DFT-r2SCAN predicts that Ba2HfOS3 [Pnma] has a computed E_g^dir of 3.23 eV.
DFT-HSE06 predicts that InO6Pb2Ta [C2/m] has a computed E_g^dir of 3.45 eV, a computed E_g (with SOC) of 3.04 eV and a computed direct band gap with SOC of 3.15 eV.
DFT-r2SCAN gives NaLi2TlCl6 [R3] an electron DOS effective mass of 1.2 m₀, an effective conduction band density of states (300 K) of 3.2e+19 cm^-3, an energy offset of the second conduction band from the first of 4.49 eV, a hole effective mass m_p* of 5.1 m₀, a m_dh* of 13 m₀ and an effective density of states in the valence band at 300 K of 1.1e+21 cm^-3.
DFT-r2SCAN gives In4LiMgSr6 [C2/m] (-1% uniaxial strain along [100]) an average volume per atom of 34.1 A^3/atom.
DFT-r2SCAN predicts that Al3Ni3Sc2Zr [Amm2] has an elastic constant C11 of 149 GPa, an elastic constant C12 of 115 GPa, an elastic constant C13 of 110 GPa, an elastic constant C22 of 194 GPa, an elastic constant C23 of 76.7 GPa and an elastic constant C33 of 198 GPa.
HSE06 + spin-orbit coupling gives electrons in the conduction band of Ge2N3Na [Cmc2_1] a Seebeck coefficient α for a doping density of 1e+18/cm³ at 900 K of -476 μV K⁻¹, a Seebeck coefficient α for a doping density of 1e+19/cm³ at 900 K of -281 μV K⁻¹ and a Seebeck coefficient α for a doping density of 1e+20/cm³ at 900 K of -113 μV K⁻¹.
DFT-r2SCAN gives Hf2NiPd [C2/m] a resistivity–mean free path product along the worst axis of 33.6 ×10⁻¹⁶ Ω m².
HSE12s predicts that half-Heusler HfIrAs [F-43m] has a conduction-band effective mass of 0.07 m₀.
DFT-r2SCAN predicts that Nb5Se8Sr [C2/m] has a crystal density of 6.68 g/cc, an E_compound − E_competing phases of 110 meV/atom, a cohesive energy of 4.99 eV atom⁻¹ and an electronic DOS g(E_F) of 0.25 per eV per atom.
DFT-r2SCAN predicts that Be5Ir [F-43m] has an electron population outside the atomic regions per formula unit of 2.69.
DFT-r2SCAN gives YbRhB4 [Pbam] a G of 163 GPa, an elastic modulus (E) of 390 GPa, a Poisson ratio (ν) of 0.20, a crystal density of 8.89 g/cc, a bulk modulus (K) of 213 GPa and a universal anisotropy factor A_U of 0.12.
DFT-r2SCAN gives Ti2Y [Cmcm] an average Bader charge of Y of 1.16 e and an average Bader charge of Ti of -0.58 e.
DFT-r2SCAN gives AsCaNaO4 [Pnma] a highest infrared-active longitudinal optical mode frequency of 899 1/cm.
DD-RSH-CAM predicts that Se on As's site in PtSi3As2 [P1] (site 1a at 0.44 0.69 0.31) (remark: further charges may be stable) has a charge-state transition level (+1/0) referenced to the VBM of 0.54 eV and a charge-state transition level (+1/0) under the CBM of 0.00 eV.
r2SCAN+U predicts that CrCs2F6In [Fm-3m] has an occupation n_5p per Cs atom of 5.9, a band center ε_5p − E_VBM of occupied Cs states of -7.18 eV, an occupation n_5s per In atom of 1.8, a band center ε_5s − E_VBM of occupied In states of -1.23 eV, an occupation n_5p per In atom of 0.5 and a band center ε_5p − E_VBM of occupied In states of -5.25 eV.
DFT-r2SCAN gives MgSc2Zr5 [Amm2] a bulk modulus of 75 GPa.